Computed values

1. SrAsH (P2$_{1}$/m): PET-OMat-S (machine-learned potential) cell volume (Z = 2) 135.5 Å³